DFT results

Crystal & Symmetry & System & Functional & Result \\
\hline
Am$_3$Si$_6$N$_{11}$ & P4bm, No. 100 & - & r2SCAN & nitrogen 2p occupation number per atom 4.4; occupied N 2p band center relative to the valence band maximum -3.84 eV \\
Rb$_2$ZnBr$_4$ & P2$_1$/c, No. 14 & (001) surface plane, outermost layer Br, subsurface Rb & r²SCAN+rVV10 & energy of occupied surface states above the valence band maximum 0.15 eV; half the trace of the surface stress tensor (tensile positive) 0.0 N/m \\
In2Ga3AlSb6 & P3m1 & - & PBEsol & elastic stiffness constant C$_{44}$ 20.17 GPa; Poisson's ratio (Voigt–Reuss–Hill average) 0.277; Vickers hardness (empirical model) 3.678 GPa; longitudinal acoustic velocity (polycrystalline average) 3.826 km/s; polycrystalline transverse sound velocity 2.124 km/s; elastic Debye temperature θ$_D$ 225.0 K \\
ErPdSb & F$\bar{4}$3m, No. 216 & - & r2SCAN & magnetic moment 1.0 μB per atom \\